Compound, Space group, Theory, Remark, Highest-frequency Γ mode without LO–TO splitting [cm⁻¹]
MoTi4ZrN6, P3m1, PBEsol, without LO-TO splitting, 597
PtW, Pmma, HSE06, without LO-TO splitting, 193